compound, space group, theory, result
monoclinic RuGa35N36, #8, r2SCAN, unit-cell volume (Z = 2) 1644 Å³
trigonal Sn2Cr2S5, #164, r2SCAN+rVV10, unit-cell volume (Z = 1) 177.4 Å³; volume per atom 19.71 Å³
tetragonal TiHfN2O, #107, MACE-MPA-0 (machine-learned potential), unit-cell volume 159.3 Å³; number of formula units Z 2
Sn2GeSiN4, Cm, PBEsol, unit-cell volume 210.2 Å³; number of formula units Z 2